| compound | symmetry | case | experiment | functional | remark | result |
|---|---|---|---|---|---|---|
| triclinic Ag1 Cu3 P8 | P1, No. 1 | - | - | r²SCAN | - | density 4.50 g/cm³; energy above competing phases 22 meV/atom; cohesive energy 3.60 eV/atom |
| CsAgCrCl6 | C2 | - | - | r2SCAN+U+rVV10 | - | energy above hull 91 meV/atom; density 3.05 g/cm³ |
| CsRbLi3Br5 | Cm | - | - | DSH | - | calculated smallest direct gap 7.295 eV |
| monoclinic B2 Co1 O6 Y1 | C2, No. 5 | - | - | r2SCAN+U | - | net moment 0.0 μB per atom |
| cubic BAs | - | As-site C (C_As) | - | HSE06 | - | net spin moment (charge -1) 0 μB |
| hexagonal B1 Bi1 Ca3 O3 | P6₃/mmc, No. 194 | - | - | r²SCAN | - | bulk modulus 64 GPa |
| orthorhombic C1 Nb3 Sn1 | Cmcm, No. 63 | ε_biax = +3% in the (100) plane | - | EV93 | doubtful | density of states within about 0.2 eV of the Fermi level 0.707 states/eV per atom |
| tetragonal Pd1 Sb2 U1 | P4/nmm, No. 129 | - | - | r²SCAN | - | density 10.30 g/cm³; energy above competing phases 5 meV/atom; cohesive energy 4.30 eV/atom; states at Fermi level 0.68 per eV per atom |
| Mg3Au6In | P21/m | - | - | PBEsol | - | shear modulus 25 GPa; Young's modulus 71 GPa |
| CsRbHf4Zr4N10 | Pmc21 | - | - | r2SCAN+rVV10 | - | density 8.77 g/cm³; energy above competing phases 17 meV/atom; cohesive energy 6.77 eV/atom; states at Fermi level 0.04 per eV per atom |
| Hf3Rh | Fm-3m | on the lattice of Nb3Rh | - | PET-OMat-S (machine-learned potential) | without LO-TO splitting | top optical phonon 161 cm⁻¹ |
| monoclinic F2 Ga1 | C2/c, No. 15 | - | - | r²SCAN | - | elastic constant (C11) 73.3 GPa; elastic constant (C12) 16.4 GPa; elastic constant (C13) 25.2 GPa; elastic constant (C22) 70.6 GPa; elastic constant (C23) 29.0 GPa; elastic constant (C33) 74.0 GPa |
| Ba6NaCd2In3 | Immm | - | - | r²SCAN | - | lowest optical phonon at the zone centre (negative if imaginary) 24.39 cm⁻¹ |
| rhombohedral Li1 O6 Pb2 Sc1 | R3, No. 146 | - | - | r²SCAN | - | mean electronic relative permittivity 5.575; long-wavelength refractive index (mean over directions) 2.361 |
| orthorhombic Ba3 Ge4 Ni4 | Immm, No. 71 | - | - | r²SCAN | - | width of hyperbolic range 0.00 eV; mean interband ε2 from 800 to 2500 nm 32 |
| Mg8AuGa2 | Immm | - | - | r²SCAN | - | reflectance (450 nm) 75 %; reflectance (550 nm) 74 %; reflectance (633 nm) 72 %; reflectance (650 nm) 72 % |
| orthorhombic Ni1 Ru1 Sc1 | Imma, No. 74 | - | - | r²SCAN | - | resistivity times mean free path along worst axis 19.0 ×10⁻¹⁶ Ω m² |
| tetragonal Ag1 Ga2 Sc2 | P4/mbm, No. 127 | - | - | r²SCAN | - | electrons per atom (filled shells, Sc 3d) 1.8; band centre from the Fermi level (filled shells, Sc 3d) -1.50 eV; electrons per atom (filled shells, Ag 4d) 9.7; band centre from the Fermi level (filled shells, Ag 4d) -5.25 eV; electrons per atom (filled shells, Ga 4s) 1.2; band centre from the Fermi level (filled shells, Ga 4s) -6.66 eV |
| orthorhombic Hf1 In3 Zr2 | Cmmm, No. 65 | - | - | r²SCAN | - | bulk modulus 103 GPa |
| tetragonal Ag1 Cs1 Mg1 Te2 | I4̄m2, No. 119 | +3% strain along [100], no Poisson relaxation | - | PBEsol+D3(BJ)-ATM | - | static permittivity 10 |
| tetragonal La1 Pt2 Sc1 Zn1 | I4̄m2, No. 119 | - | - | r²SCAN | - | permittivity at 633 nm (ε1) -2.4; permittivity at 633 nm (ε2) 13 |
| C3H20Cl2N2O5Pt | P-1 | - | - | r2SCAN+rVV10 | - | electrons per atom (filled shells, C 2p) 3.1; band centre from the valence band top (filled shells, C 2p) -5.02 eV; electrons per atom (filled shells, O 2p) 5.0; band centre from the valence band top (filled shells, O 2p) -3.51 eV; electrons per atom (filled shells, Cl 3p) 5.4; band centre from the valence band top (filled shells, Cl 3p) -2.19 eV |
| tetragonal Ag1 Ti2 | I4/mmm, No. 139 | - | - | PBEsol | - | bulk modulus 125 GPa |
| orthorhombic Sc2 Sn1 Zn3 | Fmmm, No. 69 | - | - | r²SCAN | - | resistivity times mean free path along worst axis 19.2 ×10⁻¹⁶ Ω m²; spin polarisation of current 13 % |
| rhombohedral Au2 Ba6 Pd1 Rh1 | R3, No. 146 | - | - | r²SCAN | - | volume 41 Å³ per atom |
| Sr2YRuO6 | P21/c | at 300 K | - | r²SCAN | - | lattice thermal conductivity within one 100 nm grain (a) 2.2 W/(m K); lattice thermal conductivity within one 100 nm grain (b) 2.3 W/(m K); lattice thermal conductivity within one 100 nm grain (c) 2.4 W/(m K) |
| orthorhombic perovskite CaRuO₃ | - | T/K = 600 | - | r²SCAN | - | frequency below which heat is carried (50%) 86 cm-1; frequency below which heat is carried (90%) 227 cm-1 |
| Sr2CrReO6 | Fm-3m | - | Sr2CrReO6 (double perovskite): Curie temperature 625 K (approximate) | r²SCAN | - | Curie temperature 691 K; mean field temperature 821 K; Curie Weiss temperature 821 K; magnon bandwidth 231 meV |
| orthorhombic Al3 Zr2 (010) | Fdd2, No. 43 | - | - | r²SCAN | - | surface energy 2.1 J/m² |
| orthorhombic Co6 Fe5 Ge1 | Immm, No. 71 | - | - | r²SCAN | - | shear modulus 113 GPa; Young's modulus 285 GPa; Poisson ratio 0.26; density 8.46 g/cm³; hydrostatic bulk modulus 197 GPa; universal anisotropy index 0.47 |
| tetragonal Ag2 Al1 Ba1 Te4 | I4̄2m, No. 121 | - | - | r2SCAN+rVV10 | - | volume 31 Å³ per atom |
| orthorhombic Ba2 N1 Nb1 O3 | Cmcm, No. 63 | - | - | r²SCAN | - | quadrupole coupling size (Nb) 9.07 MHz; highest NQR line (Nb) 1.46 MHz; field gradient Vzz (N) -2.87 ×10²¹ V/m²; field gradient's asymmetry (N) 0.28; quadrupole coupling size (N) 1.42 MHz; highest NQR line (N) 1.16 MHz |